Calculated properties

Calculations on TaNi (space group Pmma) with r2SCAN meta-GGA yield a volume of the unit cell of 168.3 Å³ and a number of formula units Z of 6. With r2SCAN meta-GGA, we obtain for La2ZnGa (space group P4/mmm) a volume of the unit cell (Z = 1) of 106.9 Å³. Calculations on Li₂Ba₂CeS₅ (space group C2/m) with r2SCAN meta-GGA yield a volume of the unit cell of 493.4 Å³ and a number of formula units Z of 2. Calculations on Rb3PbMn2Br9 (space group P-3m1) with r²SCAN+U+rVV10 yield a volume of the unit cell (Z = 1) of 500.1 Å³ and a volume per atom of 33.34 Å³. With SevenNet-l3i5 (machine-learned potential), we obtain for FeCoPt₂Ni₂ (space group P6̄m2) a volume of the unit cell (6 atoms) of 75.97 Å³ and a volume per atom of 12.66 Å³. Calculations on GeSiO₄ (space group C222₁) with SevenNet-l3i5 (machine-learned potential) yield a volume of the unit cell of 369.4 Å³ and a number of formula units Z of 4. With r2SCAN meta-GGA, we obtain for Fe₃Pt₂Ni₂ (space group P1̄) a volume of the unit cell (Z = 1) of 89.00 Å³. Calculations on Rh₃Cu₆InSn₂ (space group C2/m) with DFT (PBEsol) yield a volume of the unit cell of 336.1 Å³ and a number of atoms in the cell of 24.